First-principles data

## CaPt$_2$Zn$_3$ [#191]
PET-MAD-S 1.6 (machine-learned potential) results
formation energy: -0.7 eV/atom

## C$_{15}$H$_8$Cl$_5$NO [#2]
r2SCAN+rVV10 results
hole mass (at 9° from [111]): 19 m_e

## AgAl$_5$Te$_8$ [#111]
r2SCAN+rVV10 results
static permittivity that screens a point charge: 9.5

## Ac$_2$HInS$_5$ [#36]
r2SCAN shifted to the HSE06 gap results
computed onset above band gap: 0.28 eV
onset of direct absorption at 10 per μm: 3.77 eV
direct absorption at 589 nm: 0.00 per μm
efficiency of an ideal solar cell 0.5 μm thick by direct absorption: 10.2 %

## Mn$_2$ZrF$_8$·6H$_2$O [#15]
r2SCAN+U+rVV10 results
bulk over shear modulus: 2.88
longitudinal sound speed: 4.95 km/s
transverse sound speed: 2.41 km/s
mean sound speed: 2.71 km/s
Debye temperature: 388 K
minimum lattice thermal conductivity: 1.3 W/(m K)

## Bi$_2$Zr [#58]
r2SCAN+rVV10 results
mean Bader charge (Zr): 1.33 e
mean Bader charge (Bi): -0.66 e

## Cu$_4$Sn$_4$Tm$_3$ [#71]
r2SCAN meta-GGA results
states at Fermi level with spin-orbit coupling: 0.19 per eV per atom

## Sc2GaAlN4 [I-4]
PET-OMat-S (machine-learned potential) results
lowest optical phonon at the zone centre (negative if imaginary): 220.5 cm⁻¹
mean lattice thermal conductivity at 300 K: 37.23 W/(m K)
lattice thermal conductivity across the c axis at 300 K: 38.29 W/(m K)
lattice thermal conductivity along the c axis at 300 K: 35.12 W/(m K)
mean lattice thermal conductivity at 300 K with a single isotope of each element: 37.77 W/(m K)

## Ca$_4$Se$_5$Zn [#119]
SevenNet-l3i5 (machine-learned potential) results
formation energy: -1.5 eV/atom

## CdCl$_8$Li$_3$Na$_3$ [#166]
r2SCAN + SOC results
valence spin splitting: 0.00 meV
valence spin splitting coefficient α: 0.00 eV Å
conduction spin splitting: 0.00 meV
conduction spin splitting coefficient α: 0.00 eV Å

## As$_3$Cs$_6$In [#11]
r2SCAN+rVV10 results
vibrational free energy (50 K): 11 meV/atom
vibrational free energy (100 K): 0.0 meV/atom
vibrational free energy (200 K): -38 meV/atom
vibrational free energy (298 K): -88 meV/atom
vibrational free energy (600 K): -286 meV/atom
vibrational free energy (1000 K): -610 meV/atom

## BBrMg$_2$N$_2$ [#15], hole carriers
HSE06 + SOC results
Seebeck coefficient at 600 K (doping 1e+18 per cm³): 741 μV/K
Seebeck coefficient at 600 K (doping 1e+19 per cm³): 543 μV/K
Seebeck coefficient at 600 K (doping 1e+20 per cm³): 346 μV/K
Seebeck coefficient at 600 K (doping 1e+21 per cm³): 156 μV/K